MnZrSe3 (space group C2/m) | DFT-r2SCAN | Mn–Se nearest-neighbor distance: 2.65 Å | Zr–Se nearest-neighbor distance: 2.68 Å
Sc7Mg2Co2 (space group Imm2) | DFT-r2SCAN | Sc–Co nearest-neighbor distance: 2.54 Å | Sc–Mg nearest-neighbor distance: 3.06 Å
NpSbS (space group P4/nmm) | DFT-r2SCAN | Np–S nearest-neighbor distance: 2.83 Å | Sb–Sb nearest-neighbor distance: 2.91 Å
PdAgZn4 (space group F-43m) | DFT-r2SCAN | Zn–Zn nearest-neighbor distance: 2.48 Å | Ag–Zn nearest-neighbor distance: 2.91 Å | Pd–Zn nearest-neighbor distance: 2.91 Å